r2SCAN gives V2PdN (Pmmn) an EFG Vzz (N) of -0.41 ×10²¹ V/m², a N quadrupolar asymmetry parameter ηQ of 0.46, a magnitude of CQ(N) of 0.203 MHz and a highest-frequency N NQR line of 0.176 MHz. r2SCAN+U+rVV10 predicts that Rb3MnIn3Br8 (R-3m) has an EFG Vzz (Rb) of 3.11 ×10²¹ V/m², a Rb quadrupolar asymmetry parameter ηQ of 0.84, a magnitude of CQ(Rb) of 10.0 MHz, a highest-frequency Rb NQR line of 5.58 MHz, an EFG Vzz (Mn) of 0.20 ×10²¹ V/m² and a Mn quadrupolar asymmetry parameter ηQ of 0.00. r2SCAN gives Pt3CuGa (C2/c, No. 15) an EFG Vzz (Cu) of 1.32 ×10²¹ V/m², a magnitude of CQ(Cu) of 7.03 MHz, a highest-frequency Cu NQR line of 3.54 MHz, an EFG Vzz (Ga) of -2.55 ×10²¹ V/m² and a Ga quadrupolar asymmetry parameter ηQ of 0.27. r2SCAN+rVV10 gives SrTeO3·H2O (P21/c, No. 14) an EFG Vzz (Sr) of 4.66 ×10²¹ V/m², a Sr quadrupolar asymmetry parameter ηQ of 0.50, a magnitude of CQ(Sr) of 34.4 MHz, a highest-frequency Sr NQR line of 5.61 MHz, an EFG Vzz (Te) of -45.5 ×10²¹ V/m² and a Te quadrupolar asymmetry parameter ηQ of 0.07. r2SCAN gives KLuP2O7 (potassium lutetium pyrophosphate) (P21/c, No. 14) an EFG Vzz (K) of -1.35 ×10²¹ V/m², a K quadrupolar asymmetry parameter ηQ of 0.74, a magnitude of CQ(K) of 1.96 MHz, a highest-frequency K NQR line of 1.07 MHz, an EFG Vzz (Lu) of 9.04 ×10²¹ V/m² and a Lu quadrupolar asymmetry parameter ηQ of 0.64. r2SCAN+rVV10 gives Pb2O(OH)I (C2/m, No. 12) an EFG Vzz (H) of 3.99 ×10²¹ V/m², a H quadrupolar asymmetry parameter ηQ of 0.01, a magnitude of CQ(H) of 0.276 MHz, a highest-frequency H NQR line of 0.207 MHz, an EFG Vzz (I) of 20.3 ×10²¹ V/m² and an I quadrupolar asymmetry parameter ηQ of 0.89. r2SCAN predicts that tetragonal copper nitroprusside (CuFe(NO)(CN)5) has an EFG Vzz (Cu) of -17.4 ×10²¹ V/m², a Cu quadrupolar asymmetry parameter ηQ of 0.00, a magnitude of CQ(Cu) of 92.5 MHz, a highest-frequency Cu NQR line of 46.2 MHz, an EFG Vzz (Fe) of 8.80 ×10²¹ V/m² and a Fe quadrupolar asymmetry parameter ηQ of 0.00. r2SCAN gives Mg5(BO3)3F (Pnma, No. 62) an EFG Vzz (F) of -3.32 ×10²¹ V/m² and a F quadrupolar asymmetry parameter ηQ of 0.90. r2SCAN predicts that Ti6FeAs2 (P-62m, No. 189) has an EFG Vzz (Fe) of 9.06 ×10²¹ V/m², a Fe quadrupolar asymmetry parameter ηQ of 0.01, an EFG Vzz (As) of 0.84 ×10²¹ V/m², an As quadrupolar asymmetry parameter ηQ of 0.20, a magnitude of CQ(As) of 6.32 MHz and a highest-frequency As NQR line of 3.18 MHz. r2SCAN predicts that SrCu2Zn3 (Cmcm) has an EFG Vzz (Sr) of -4.23 ×10²¹ V/m², a Sr quadrupolar asymmetry parameter ηQ of 0.33, a magnitude of CQ(Sr) of 31.2 MHz, a highest-frequency Sr NQR line of 5.15 MHz, an EFG Vzz (Cu) of -2.76 ×10²¹ V/m² and a Cu quadrupolar asymmetry parameter ηQ of 0.49. r2SCAN predicts that ZrCuIn (Cmcm) has an EFG Vzz (Zr) of 1.67 ×10²¹ V/m², a Zr quadrupolar asymmetry parameter ηQ of 0.66, a magnitude of CQ(Zr) of 7.10 MHz, a highest-frequency Zr NQR line of 1.99 MHz, an EFG Vzz (Cu) of -0.62 ×10²¹ V/m² and a Cu quadrupolar asymmetry parameter ηQ of 0.76. r2SCAN+rVV10 gives C8H20BNaO4 (P21212) an EFG Vzz (Na) of -2.54 ×10²¹ V/m², a Na quadrupolar asymmetry parameter ηQ of 0.01, a magnitude of CQ(Na) of 6.39 MHz, a highest-frequency Na NQR line of 3.19 MHz, an EFG Vzz (B) of 0.25 ×10²¹ V/m² and a B quadrupolar asymmetry parameter ηQ of 0.09.